{"formula": "Ho7PtI12", "sg": "R-3, #148", "xc": "r²SCAN+rVV10", "bulk over shear modulus": 1.54, "longitudinal sound speed [km/s]": 2.66, "transverse sound speed [km/s]": 1.57, "mean sound speed [km/s]": 1.74, "Debye temperature [K]": 157, "minimum lattice thermal conductivity [W/(m K)]": 0.30}
{"formula": "Sc4SbTe3", "sg": "Cmmm", "case": "Bi substituting for Sb, 1 in 4", "xc": "DFT-r2SCAN", "density of states within about 0.4 eV of the Fermi level [states/eV per atom]": 0.687}
{"formula": "LiFeV2O7", "sg": "Cc, #9", "xc": "r²SCAN+U", "bulk modulus [GPa]": 47}
{"formula": "SrPtF6", "sg": "R-3m", "xc": "DFT-r2SCAN", "electrons per atom (filled shells, Pt 5d)": 7.4, "band centre from the valence band top (filled shells, Pt 5d) [eV]": -3.12, "electrons per atom (filled shells, F 2p)": 5.6, "band centre from the valence band top (filled shells, F 2p) [eV]": -3.42}
{"formula": "Mn4N3", "sg": "I4/mmm, #139", "xc": "DFT-r2SCAN", "energy of formation [eV/atom]": -0.56}
{"formula": "LiAg3TiSe2S2", "sg": "Cmm2", "xc": "DFT-PBEsol", "static permittivity": 13.2}
{"formula": "La3CoIn", "sg": "Pm-3m", "xc": "DFT-r2SCAN", "states at the Fermi level [per eV per atom]": 0.82}
{"formula": "Na3MnSc3Se8", "sg": "R-3m, #166", "xc": "DFT-r2SCAN", "energy above hull [meV/atom]": 38, "cohesive energy [eV/atom]": 4.16, "density [g/cm³]": 4.13}
{"formula": "Ca2FePbO6", "sg": "I4/m", "xc": "DFT-HSE06", "remark": "not the ground state", "computed band gap [eV]": 0.00}
{"formula": "CdI2-type ZrSe2", "case": "electron carriers", "xc": "r²SCAN + spin-orbit coupling", "remark": "The undoped crystal's own electrons and holes change the coefficient by 10 μV/K or more up to 10¹⁹ per cm³ at 600 K and up to 10¹⁹ at 900 K, and the second set's often at heavier doping and lower temperature too. Those values hang on the gap, and on giving electrons and holes the same relaxation time. r2SCAN usually makes a gap too narrow. HSE06 gives these bands a gap of 0.80 eV", "Seebeck coefficient at 600 K (doping 1e+18 per cm³) [μV/K]": -268, "Seebeck coefficient at 600 K (doping 1e+19 per cm³) [μV/K]": -461, "Seebeck coefficient at 600 K (doping 1e+20 per cm³) [μV/K]": -282, "Seebeck coefficient at 600 K (doping 1e+21 per cm³) [μV/K]": -123}
{"formula": "CdZn2SeTe2", "sg": "I-4m2", "xc": "DFT-PBEsol", "mean electron mass [m_e]": 0.07}
{"formula": "CsFe2S3", "sg": "Cmcm", "xc": "r²SCAN+rVV10 and HSE06", "highest polar longitudinal frequency [cm-1]": 415}